Computed values

MACE-MPA-0 (machine-learned potential) predicts that PtMgSi (Pnma) has a Voigt–Reuss–Hill shear modulus of 25.34 GPa, a polycrystalline Young's modulus (Hill) of 70.93 GPa, a ν_VRH of 0.399, an isotropic aggregate VP of 4.232 km s⁻¹, an isotropic aggregate VS of 1.732 km s⁻¹ and a Debye temperature derived from elastic moduli of 230.6 K.

SevenNet-l3i5 (machine-learned potential) gives Mo₃NbCN₃ (P3m1) a Voigt–Reuss–Hill shear modulus of 117.4 GPa, a polycrystalline Young's modulus (Hill) of 316.1 GPa, an elastic constant C11 of 490.7 GPa, an elastic constant C12 of 272.9 GPa, an elastic constant C13 of 216.6 GPa and an elastic constant C33 of 720.4 GPa.

MACE-MPA-0 (machine-learned potential) gives Ta2GeSi3 (C2) a Voigt–Reuss–Hill shear modulus of 137.0 GPa, a polycrystalline Young's modulus (Hill) of 339.3 GPa, a ν_VRH of 0.238, an isotropic aggregate VP of 6.436 km s⁻¹, an isotropic aggregate VS of 3.773 km s⁻¹ and a Debye temperature derived from elastic moduli of 505.9 K.

PET-OMat-S (machine-learned potential) gives In₂AuPt (P3̄m1) a Voigt–Reuss–Hill shear modulus of 22.63 GPa, a polycrystalline Young's modulus (Hill) of 61.62 GPa, an elastic constant C11 of 83.84 GPa, an elastic constant C12 of 58.69 GPa, an elastic constant C13 of 53.20 GPa and an elastic constant C33 of 211.3 GPa.

PET-MAD-S 1.6 (machine-learned potential) predicts that HgZnMg₂Te₄ (Amm2) has a Voigt–Reuss–Hill shear modulus of 15.39 GPa, a polycrystalline Young's modulus (Hill) of 40.76 GPa, a highest zone-center phonon frequency of the computed cell of 281.0 1/cm, a configurational energy (Pm ordering taken as zero) of -0.396 meV/atom, a ν_VRH of 0.324 and an isotropic aggregate VP of 3.366 km s⁻¹.

r²SCAN gives Cd₂SrSb₂ (P3̄m1) a Voigt–Reuss–Hill shear modulus of 20.90 GPa, a polycrystalline Young's modulus (Hill) of 53.89 GPa, an elastic constant C11 of 83.14 GPa, an elastic constant C12 of 28.78 GPa and an elastic constant C13 of 23.66 GPa.

PET-OMAD-S+D3(BJ) (machine-learned potential) predicts that indium monosulfide (InS) (P3̄m1) has a Voigt–Reuss–Hill shear modulus of 23.79 GPa, a polycrystalline Young's modulus (Hill) of 60.09 GPa, an elastic constant C11 of 90.87 GPa, an elastic constant C12 of 27.42 GPa, an elastic constant C13 of 23.30 GPa and an elastic constant C33 of 59.10 GPa.

MACE-MPA-0 (machine-learned potential) gives FeTa₆Sb₂ (P6̄2m) a Voigt–Reuss–Hill shear modulus of 68.64 GPa, a polycrystalline Young's modulus (Hill) of 185.8 GPa, an elastic constant C11 of 294.6 GPa, an elastic constant C12 of 184.2 GPa, an elastic constant C13 of 169.2 GPa and an elastic constant C33 of 275.4 GPa.

PET-OMat-S (machine-learned potential) gives CaIn2Te4 (I422) a Voigt–Reuss–Hill shear modulus of 8.59 GPa, a polycrystalline Young's modulus (Hill) of 23.01 GPa, an elastic constant C11 of 27.44 GPa, an elastic constant C12 of 25.31 GPa, an elastic constant C13 of 11.83 GPa and an elastic constant C33 of 66.78 GPa.

PET-OMat-S (machine-learned potential) predicts that MgPdSrBa (R3m) has a Voigt–Reuss–Hill shear modulus of 8.41 GPa, a polycrystalline Young's modulus (Hill) of 22.62 GPa, an elastic constant C11 of 42.47 GPa, an elastic constant C12 of 27.35 GPa, an elastic constant C13 of 14.86 GPa and an elastic constant C33 of 29.30 GPa.

PET-OMat-S (machine-learned potential) gives NiPd₂Ge₄ (R3̄m) a Voigt–Reuss–Hill shear modulus of 26.86 GPa, a polycrystalline Young's modulus (Hill) of 74.21 GPa, an elastic constant C11 of 123.8 GPa, an elastic constant C12 of 96.12 GPa, an elastic constant C13 of 79.57 GPa and an elastic constant C33 of 190.9 GPa.

SevenNet-0 (machine-learned potential) predicts that BiPtBaO₆ (P312) has a Voigt–Reuss–Hill shear modulus of 29.54 GPa, a polycrystalline Young's modulus (Hill) of 79.01 GPa, an elastic constant C11 of 146.1 GPa, an elastic constant C12 of 84.14 GPa, an elastic constant C13 of 53.84 GPa and an elastic constant C33 of 90.19 GPa.

GGA-PBEsol predicts that Ga₂AsBi (I4̄2d) has a Voigt–Reuss–Hill shear modulus of 30.17 GPa, a polycrystalline Young's modulus (Hill) of 76.12 GPa, an elastic constant C11 of 81.53 GPa, an elastic constant C12 of 38.40 GPa, an elastic constant C13 of 39.61 GPa and an elastic constant C33 of 80.05 GPa.

GGA-PBEsol predicts that GaAlRb₂SiGe (Cm) has a Voigt–Reuss–Hill shear modulus of 22.96 GPa, a polycrystalline Young's modulus (Hill) of 55.72 GPa, a highest zone-center phonon frequency of the computed cell of 426.1 1/cm, a ΔE_mix vs. P6̄m2 Rb₂Ga₂SiGe and P6̄m2 Rb₂Al₂SiGe of 2.140 meV/atom, a ν_VRH of 0.213 and an isotropic aggregate VP of 4.268 km s⁻¹.

PET-MAD-S 1.6 (machine-learned potential) gives AgLuFr₂I₆ (Fm3̄m) a Voigt–Reuss–Hill shear modulus of 8.15 GPa, a polycrystalline Young's modulus (Hill) of 21.20 GPa, an elastic constant C11 of 29.69 GPa, an elastic constant C12 of 11.75 GPa, an elastic constant C44 of 7.64 GPa and a highest zone-center phonon frequency of the computed cell of 129.1 1/cm.

MEAM (force field) predicts that Ni₂Pt₇ (P3̄1m) has a Voigt–Reuss–Hill shear modulus of 68.89 GPa, a polycrystalline Young's modulus (Hill) of 190.2 GPa, an elastic constant C11 of 377.5 GPa, an elastic constant C12 of 223.8 GPa, an elastic constant C13 of 208.0 GPa and an elastic constant C33 of 358.1 GPa.

MACE-MPA-0 (machine-learned potential) predicts that In₂ZnTa (P4/mmm) has a Voigt–Reuss–Hill shear modulus of 41.63 GPa, a polycrystalline Young's modulus (Hill) of 111.3 GPa, an elastic constant C11 of 147.5 GPa, an elastic constant C12 of 83.29 GPa, an elastic constant C13 of 101.5 GPa and an elastic constant C33 of 163.9 GPa.

GGA-PBEsol gives Al₂NbTi (P4/mmm) (superlattice with a 3 + 3 repeat) (remark: doubtful) a Voigt–Reuss–Hill shear modulus of 71.57 GPa, a polycrystalline Young's modulus (Hill) of 183.1 GPa, a ν_VRH of 0.279, an isotropic aggregate VP of 6.816 km s⁻¹, an isotropic aggregate VS of 3.775 km s⁻¹ and a Debye temperature derived from elastic moduli of 495.9 K.

MACE-MPA-0 (machine-learned potential) gives Zr3NbAl2C2 (P3m1) a Voigt–Reuss–Hill shear modulus of 81.85 GPa, a polycrystalline Young's modulus (Hill) of 204.8 GPa, an elastic constant C11 of 237.3 GPa, an elastic constant C12 of 84.50 GPa, an elastic constant C13 of 84.91 GPa and an elastic constant C33 of 250.5 GPa.

PET-OMAD-S (machine-learned potential) gives ZnAgMg (I4mm) a Voigt–Reuss–Hill shear modulus of 21.17 GPa, a polycrystalline Young's modulus (Hill) of 57.87 GPa, an elastic constant C11 of 79.85 GPa, an elastic constant C12 of 77.64 GPa, an elastic constant C13 of 60.29 GPa and an elastic constant C33 of 96.20 GPa.

PET-MAD-S 1.6 (machine-learned potential) predicts that ScInO₃ (R3c) has a Voigt–Reuss–Hill shear modulus of 77.67 GPa, a polycrystalline Young's modulus (Hill) of 203.1 GPa, an elastic constant C11 of 300.0 GPa, an elastic constant C12 of 151.8 GPa, an elastic constant C13 of 113.3 GPa and an elastic constant C33 of 243.6 GPa.

PET-MAD-S 1.6 (machine-learned potential) predicts that AuRb₃I₂ (I4/mmm) has a Voigt–Reuss–Hill shear modulus of 5.68 GPa, a polycrystalline Young's modulus (Hill) of 14.36 GPa, an elastic constant C11 of 17.97 GPa, an elastic constant C12 of 11.03 GPa, an elastic constant C13 of 1.54 GPa and an elastic constant C33 of 26.97 GPa.

MACE-MPA-0 (machine-learned potential) gives AuRhMn (P4/nmm) a Voigt–Reuss–Hill shear modulus of 44.33 GPa, a polycrystalline Young's modulus (Hill) of 120.0 GPa, an elastic constant C11 of 194.8 GPa, an elastic constant C12 of 84.95 GPa, an elastic constant C13 of 125.2 GPa and an elastic constant C33 of 167.9 GPa.

MACE-MPA-0+D3(BJ) (machine-learned potential) gives barium aluminum tantalate (Ba₂AlTaO₆) (Fm3̄m) a Voigt–Reuss–Hill shear modulus of 101.2 GPa, a polycrystalline Young's modulus (Hill) of 253.2 GPa, an elastic constant C11 of 263.3 GPa, an elastic constant C12 of 122.9 GPa, an elastic constant C44 of 129.3 GPa and a ν_VRH of 0.251.